Computed values

According to r²SCAN, Pb2Pd5Se6 (space group R-3m, no. 166) has a heat of formation of -0.4 eV per atom.
Experiment gives ZnSnP2 (I-42d) a formation enthalpy of -86.6 kJ/mol. At the HSE level, chalcopyrite zinc tin diphosphide shows a heat of formation of -0.3 eV per atom.
At the r²SCAN level, Au7B (space group R-3, no. 148) (without spin polarization) shows a heat of formation of 0.2 eV per atom.
According to GGA-PBEsol, TlPbLaF6 (space group P3) has a heat of formation of -3.0 eV per atom.
According to r²SCAN, Y5Pd2Tl (space group Cmcm, no. 63) has a heat of formation of -0.5 eV per atom.
According to r²SCAN+rVV10, RhTe4 (space group P21/c, no. 14) has a heat of formation of -0.3 eV per atom.
According to r²SCAN+rVV10, Sc2GeF8 (space group Imm2, no. 44) has a heat of formation of -3.7 eV per atom.
At the r²SCAN+U+rVV10 level, MgMnF4 (space group P21/c, no. 14) shows a heat of formation of -3.4 eV per atom.
According to r²SCAN+rVV10, CaCu4Al8 (space group I4/mmm, no. 139) has a heat of formation of -0.3 eV per atom.
According to r²SCAN+rVV10, Li4Cr2TcO7 (space group P1, no. 1) has a heat of formation of -2.3 eV per atom.